We ran r²SCAN on tetragonal Ca2MgPt3Si4 in P-4m2 and found that its states at Fermi level with spin-orbit coupling is 0.39 per eV per atom and its cohesive energy with spin-orbit coupling is 4.85 eV/atom.
We ran r²SCAN on Sr4AuIn3 in P4/mmm and found that its states at Fermi level with spin-orbit coupling is 0.55 per eV per atom.
We ran r²SCAN on La2Pt4CuAs3 in P-4m2 and found that its states at Fermi level with spin-orbit coupling is 0.42 per eV per atom.
When NbFeRuIr in Pmmm is calculated with r²SCAN, the states at Fermi level with spin-orbit coupling is 0.59 per eV per atom and the cohesive energy with spin-orbit coupling is 6.17 eV/atom.
We ran r²SCAN on monoclinic Mg3AuBi in P2_1/m and found that its states at Fermi level with spin-orbit coupling is 0.30 per eV per atom.
We ran r²SCAN on orthorhombic SrIrAl4 in Pmma and found that its states at Fermi level with spin-orbit coupling is 0.29 per eV per atom.
When V7W2Mo2 in C2/m is calculated with r²SCAN, the states at Fermi level with spin-orbit coupling is 0.99 per eV per atom.
We ran r²SCAN on La2PtSn2 in C2/m and found that its states at Fermi level with spin-orbit coupling is 0.63 per eV per atom.
When orthorhombic Fe3Rh4Pt in Pmma is calculated with r²SCAN, the states at Fermi level with spin-orbit coupling is 0.75 per eV per atom and the cohesive energy with spin-orbit coupling is 5.13 eV/atom.
When Hf4Fe2In5 in P2/m is calculated with r²SCAN, the states at Fermi level with spin-orbit coupling is 0.41 per eV per atom.
We ran r²SCAN on PdAuGa2 in P21/m and found that its states at Fermi level with spin-orbit coupling is 0.28 per eV per atom.
When hexagonal Bi3OSe3 in P6_3/m is calculated with r2SCAN+rVV10, the states at Fermi level with spin-orbit coupling is 0.28 per eV per atom.
We ran r2SCAN+rVV10 on monoclinic Au2RuBr6 in C2/c and found that its states at Fermi level with spin-orbit coupling is 0.25 per eV per atom.
When rhombohedral SrSn2As2 in R-3m is calculated with r2SCAN+rVV10, the states at Fermi level with spin-orbit coupling is 0.017 per eV per atom.
We ran r²SCAN on orthorhombic YMnIr in Imma and found that its states at Fermi level with spin-orbit coupling is 0.62 per eV per atom and its cohesive energy with spin-orbit coupling is 5.24 eV/atom.
We ran r²SCAN on half-Heusler YAuSn in F-43m and found that its states at Fermi level with spin-orbit coupling is 0.03 per eV per atom.
We ran r²SCAN on tetragonal Pt5InGa in P4/mmm and found that its states at Fermi level with spin-orbit coupling is 0.64 per eV per atom.
When tetragonal Ba2MgIn3Sn4 in P-4m2 is calculated with r²SCAN, the states at Fermi level with spin-orbit coupling is 0.29 per eV per atom.
When hexagonal AuSb in P6_3/mmc is calculated with r²SCAN, the states at Fermi level with spin-orbit coupling is 0.41 per eV per atom.
We ran r2SCAN+rVV10 on rhombohedral BaLaTe2 in R-3m and found that its states at Fermi level with spin-orbit coupling is 0.51 per eV per atom.
We ran r²SCAN on orthorhombic Th2Cd3Sn3 in Pmmm and found that its states at Fermi level with spin-orbit coupling is 0.56 per eV per atom.
When Hf2Mn in P-3m1 is calculated with r²SCAN, the states at Fermi level with spin-orbit coupling is 0.40 per eV per atom and the cohesive energy with spin-orbit coupling is 5.01 eV/atom.
We ran r²SCAN on orthorhombic PdPtGa in Pnma and found that its states at Fermi level with spin-orbit coupling is 0.43 per eV per atom.
We ran r²SCAN on hexagonal ZrIr3 in P6_3/mmc and found that its states at Fermi level with spin-orbit coupling is 0.69 per eV per atom and its cohesive energy with spin-orbit coupling is 6.92 eV/atom.